Compound; Space group; System; Theory; Remark; Result
PbNi2Sn2O7; I4/mmm, #139; on the lattice of BaNi2Sn2O7; PBEsol+U; -; magnetic moment per atom 0.33 Bohr magnetons per atom
C3H10N2TeZn(100); Pbcm, #57; outermost layer H, subsurface CH2, from the bulk band edges; HSE06; -; VBM depth below vacuum 4.37 eV
L12 Ni3Pd; -; -; rVV10; without LO-TO splitting; highest Γ-point phonon frequency 259 1/cm
HfCo7; P4/mmm, #123; -; r2SCAN; -; "Bader partial charge averaged over Hf sites 1.45 e; Bader partial charge averaged over Co sites -0.21 e"
ZrNbAs; Pnma, #62; -; r2SCAN; -; "ω_p 3.09 eV; RMS Fermi velocity 3.78 ×10⁵ m/s; interconnect figure of merit ρλ 21.1 ×10⁻¹⁶ Ω m²; lowest Drude plasma frequency 2.71 eV; plasma frequency along the direction where it is highest 3.28 eV; resistivity–mean free path product along the best axis 18.4 ×10⁻¹⁶ Ω m²"
SrCa2BiN; P4/mmm; -; r2SCAN+rVV10; -; "electric field gradient V_zz at Sr -17.5 ×10²¹ V/m²; η of the EFG at Sr 0.00; magnitude of C_Q(Sr) 129 MHz; position of the highest-frequency peak in the strontium NQR spectrum 21.5 MHz; electric field gradient V_zz at Ca -9.56 ×10²¹ V/m²; η of the EFG at Ca 0.02"
MgLa2Zn; P4/mmm; -; PBEsol; -; "lowest ω_opt(Γ) (< 0 if imaginary) 84.51 1/cm; phonon contribution to the basal-plane electrical resistivity at 300 K 60.16 μΩ-cm; phonon contribution to the c-axis resistivity at 300 K 35.81 μΩ-cm; dimensionless electron–phonon coupling λ_el-ph 0.522; electron mean free path (EMFP) at 300 K 3.538 nm"
Ba2YGaS5; Cmc2_1, #36; -; HSE06; -; "high-frequency relative permittivity 4.93; refr. index 2.22; linear birefringence 0.095; sub-bandgap reflectance 0.144; high-frequency polarizability α_∞ 31.7 Å³ per formula unit"
In4AlP4Sb; Imm2, #44; +3% biaxial strain in the (001) plane; LAK; -; volume per atom 28.0 Å³/atom
ferroelectric LiTaO3; R3c, #161; Mo replacing Li; r2SCAN with HSE06 band edges; further charges may be stable; "(+2/+1) level relative to the valence band maximum 4.20 eV; (+2/+1) level's depth below the conduction band minimum 1.19 eV; (+1/-1) level relative to the valence band maximum 4.41 eV; (+1/-1) level's depth below the conduction band minimum 0.97 eV"
MgPd6Al8; R-3, #148; -; r2SCAN; -; "Im ε_inter at ħω = 0.5 eV 41; Im ε_inter at ħω = 0.75 eV 24; Im ε_inter at ħω = 1 eV 16; Im ε_inter at ħω = 1.25 eV 13; Im ε_inter at ħω = 1.5 eV 12; Im ε_inter at ħω = 2 eV 13"
Sc3TiPt12; P4/mmm, #123; -; r2SCAN; -; "C11 334 GPa; C12 178 GPa; C13 175 GPa; C33 334 GPa; C44 123 GPa; C66 123 GPa"